Calculated properties

Na$_{2}$MoPdAs$_{2}$ in P$\bar{4}$m2 was studied in r2SCAN (remark: the magnetic order is undecided), where its site magnetic moment (max.) equals 0.23 μ_B, its magnetisation μ$_{0M}$ equals 0.03 T, its abs((N_↑ − N_↓)/(N_↑ + N_↓)) at E$_{F}$ equals 64 % and its magnetic energy difference ΔE = E$_{other}$ − E$_{FM}$ (lowest-energy other order) equals 0.0 meV per magnetic atom.